First-principles data

[r2SCAN] monoclinic NaO₃RbTi [C2/c]: mean Bader charge (Rb) = 0.83 e, mean Bader charge (Na) = 0.87 e, mean Bader charge (Ti) = 2.22 e, mean Bader charge (O) = -1.31 e
[r2SCAN] VBeH [Cmcm]: plasma frequency = 2.48 eV, rms Fermi velocity = 4.09 ×10⁵ m/s, resistivity times mean free path = 33.9 ×10⁻¹⁶ Ω m², lowest plasma frequency = 2.09 eV, highest plasma frequency = 2.74 eV, resistivity times mean free path along best axis = 29.0 ×10⁻¹⁶ Ω m²
[r2SCAN] Mg2Pd5As2 [P4/mmm]: mean Bader basin volume (Mg) = 6.5 Å³, mean Bader basin volume (Pd) = 19.9 Å³, mean Bader basin volume (As) = 18.7 Å³
[PBEsol] tetragonal SrTe₃ [P-42₁m]: theoretical smallest direct gap = 0.830 eV
[PBEsol] SrScCuSSe2 [Cmcm]: formation energy = -1.6 eV/atom
[PBEsol] orthorhombic Al₄CoNi₂Rh [Amm2]: lattice constant a = 2.865 Å, lattice constant b = 5.693 Å, lattice constant c = 11.79 Å, density = 6.686 g/cm³, mean distance to the nearest neighbour = 2.481 Å
[r2SCAN+rVV10] amorphous germanium-antimony-tellurium (14 at.% Ge, 36 at.% Sb and 50 at.% Te) (remark: a learned potential made the glass; its conductivities tend to be high): Cahill-Pohl minimum thermal conductivity at 300 K = 0.25 W/(m K), Cahill-Pohl minimum thermal conductivity at high temperature = 0.26 W/(m K), longitudinal speed of sound = 2.33 km/s, transverse speed of sound = 1.25 km/s
[r2SCAN with HSE06 band edges] orthorhombic LaScO3 [Pnma], interstitial H, in the growth that favours it most: formation energy with Fermi level in mid gap = 1.35 eV
[r2SCAN] ScRu6P4 [P-6m2]: resistivity times mean free path along worst axis = 43.7 ×10⁻¹⁶ Ω m²
[HSE06] monoclinic Br₃F₅ [Cm]: theoretical least direct gap = 3.12 eV
[r2SCAN+rVV10 with HSE06 band edges] Fd-3m MgRh2O4(111) on I41/amd GdVO4(110) (remark: 4f levels left out): valence offset (film less substrate) = 2.19 eV, conduction offset (film less substrate) = 0.85 eV
[HSE06 + spin-orbit coupling] LBO (LBO) [Pna2₁], free holes: highest power factor over relaxation time (300 K) = 7.7 ×10¹⁰ W/(m K² s), highest power factor over relaxation time (600 K) = 12 ×10¹⁰ W/(m K² s), highest power factor over relaxation time (900 K) = 13 ×10¹⁰ W/(m K² s)
[r2SCAN] tetragonal Ba₂LaPt [P4/nmm]: resistivity times mean free path along worst axis = 337 ×10⁻¹⁶ Ω m², spin polarisation of current = 2 %
[r2SCAN] Cr2TiS4 [C2/m]: states at the Fermi level per eV per atom of its element (Cr 3d) = 0.15, states at the Fermi level per eV per atom of its element (Ti 3d) = 0.68, states at the Fermi level per eV per atom of its element (S 3p) = 0.035
[r2SCAN] tetragonal PdRh₃Zn₄ [I4/mmm]: electrons per atom (filled shells, Rh 4d) = 8.8, band centre from the Fermi level (filled shells, Rh 4d) = -1.93 eV, electrons per atom (filled shells, Pd 4d) = 9.5, band centre from the Fermi level (filled shells, Pd 4d) = -3.02 eV, electrons per atom (filled shells, Zn 3d) = 10, band centre from the Fermi level (filled shells, Zn 3d) = -6.83 eV
[HSE06] triclinic MoO₆Sr₂W [P-1] (remark: doubtful: the cell and its end members may not have kept one structure): energy of mixing from SrMoO3 and SrWO3 in the C2/m structure = -22.89 meV/atom